Simulation summary

r2SCAN predicts that orthorhombic GdInO₃ (Pnma, orthorhombic) has a distance between the nearest indium and oxygen atoms of 2.14 angstrom and a distance between the nearest gadolinium and oxygen atoms of 2.26 angstrom. r2SCAN gives BaSr5Mg6 (Cmmm) a plasma frequency of 3.42 eV, a vF,rms of 4.32 ×10⁵ m/s, a ρλ of 20.4 ×10⁻¹⁶ Ω m², a plasma frequency along the direction where it is lowest of 3.12 eV, a maximum plasma energy ħω_p of 3.70 eV and a ρ × λ (best axis) of 18.7 ×10⁻¹⁶ Ω m². PET-OMat-S (machine-learned potential) gives cubic Fe₄MgY (F4̄3m, cubic) a K0 of 73 GPa. QSGW gives orthorhombic K₂O₄PTl (Imm2, orthorhombic) a computed E_gap of 7.1 eV. r2SCAN + spin-orbit coupling gives holes in AgTaS3 (Cmcm) (remark: The undoped crystal's own electrons and holes change the coefficient by 10 μV/K or more up to 10¹⁹ per cm³ at 300 K, up to 10²⁰ at 600 K and up to 10²⁰ at 900 K, and the second set's often at heavier doping and lower temperature too. Those values hang on the gap, and on giving electrons and holes the same relaxation time. r2SCAN usually makes a gap too narrow. HSE06 gives these bands a gap of 0.41 eV) a 900 K Seebeck coefficient when doped to 1e+18 carriers per cubic centimeter of 29 uV/K, a 900 K Seebeck coefficient when doped to 1e+19 carriers per cubic centimeter of 44 uV/K, a 900 K Seebeck coefficient when doped to 1e+20 carriers per cubic centimeter of 127 uV/K and a 900 K Seebeck coefficient when doped to 1e+21 carriers per cubic centimeter of 74 uV/K. r2SCAN gives RbLu(SO4)2 (P2/c) an αe of 3.19, an electron polaron binding energy of 148 meV, an e⁻ polaron eff. mass of 1.0 m0 and an average LO phonon energy of 44 meV. r2SCAN gives tetragonal Ru₄SnY₅ (P4/mmm, tetragonal) a width of the photon-energy range with hyperbolic dispersion of 0.00 eV and an interband ε2 averaged over 800–2500 nm of 29. r2SCAN+rVV10 predicts that CsEuCl3 (Pm-3m) has an effective density of states at the valence band edge at 300 K of 1.1e+21 cm⁻³ and a valence-band separation Ev1 − Ev2 within the VBM spin channel of 0.00 eV.